Compound  Space group  Functional  Remark  Result
monoclinic CdHgS<sub>2</sub>  #8  LDA  -  cell volume V 391.1 Å³; number of formula units Z 4
tetragonal CuCd  #123  AM05  -  unit cell volume 30.88 Å³; number of atoms in the cell 2; volume per atom 15.44 Å³
orthorhombic Mn<sub>3</sub>TlRbTe<sub>4</sub>  #55  r2SCAN+rVV10  -  unit cell volume 1140 Å³; number of atoms in the cell 36; volume per atom 31.66 Å³
orthorhombic W<sub>6</sub>O<sub>15</sub>N  #51  r2SCAN  -  unit-cell volume (Z = 2) 555.7 Å³
γ′-AlPt<sub>3</sub>  -  vdW-DF3-opt2  -  unit cell volume 59.36 Å³; number of formula units Z 1; volume per atom 14.84 Å³
tetragonal ZrCaN<sub>2</sub>  #141  PBE  -  volume of the conventional unit cell (Z = 4) 212.3 Å³
rutile SnO<sub>2</sub>  #136  PET-MAD-S 1.6 (machine-learned potential)  -  volume of the conventional unit cell 72.50 Å³; number of formula units Z 2
monoclinic ordered Hf<sub>0.25</sub>Ti<sub>0.75</sub>O<sub>2</sub>  #6  MS0  -  volume of the unit cell (12 atoms) 212.1 Å³
rhombohedral NbRuMn<sub>2</sub>O<sub>6</sub>  #146  PBEsol  not the ground state  unit cell volume (hexagonal axes, 30 atoms) 324.8 Å³
Pb2Hg2S3Se  R-3m  PBEsol  -  unit cell volume (hexagonal axes, 24 atoms) 560.6 Å³
trigonal Pb<sub>2</sub>SrTe<sub>3</sub>  #164  HSE12  -  cell volume 214.0 Å³; number of atoms in the cell 6; volume per atom 35.67 Å³
trigonal Bi<sub>3</sub>Ga<sub>2</sub>In  #156  PBE  -  unit cell volume (6 atoms) 213.2 Å³; volume per atom 35.53 Å³
beta-Si3N4  P63/m  PET-OMat-S (machine-learned potential)  -  volume of the unit cell (Z = 2) 148.6 Å³
Ca7Ni4Sn13  P4/m  r2SCAN  -  unit cell volume (24 atoms) 576.7 Å³
rhombohedral NdTlTe<sub>2</sub>  #166  r2SCAN+rVV10  -  volume of the conventional unit cell (hexagonal axes, 12 atoms) 430.3 Å³; volume per atom 35.86 Å³
Pb2CGe  P-4m2  SG4  -  unit cell volume 195.0 Å³; number of atoms in the cell 8
alpha-PbO2-type MgH<sub>2</sub>  -  PBEsol  -  unit-cell volume 117.9 Å³; number of atoms in the cell 12
rock-salt TiN  Fm-3m  PBE  -  conventional cell volume (8 atoms) 76.73 Å³
orthorhombic MgTe<sub>2</sub>O<sub>5</sub>  #60  r2SCAN+rVV10  -  unit cell volume (Z = 4) 458.6 Å³
PbSiS3  R3c  WC  -  unit-cell volume (hexagonal axes, Z = 6) 798.5 Å³; volume per atom 26.62 Å³
orthorhombic FeZrP  #62  r2SCAN  -  cell volume 174.5 Å³; number of atoms in the cell 12
cubic LiSr  #221  PBE+SOC  -  unit cell volume 73.65 Å³; number of atoms in the cell 2; volume per atom 36.83 Å³
tetragonal Mg<sub>2</sub>Li<sub>2</sub>SbP  #99  PBEsol  -  volume of the conventional unit cell 126.6 Å³; number of atoms in the cell 6
Sr3CoC3P2N  Pm  r2SCAN+rVV10  -  cell volume (Z = 2) 410.3 Å³